Computed values

La-Al-Sn compound La9AlSn2 (P4/mmm, #123), (101) surface, terminated by 2 La over LaSn, 2 La and LaSn; r2SCAN meta-GGA; work function: 2.62 eV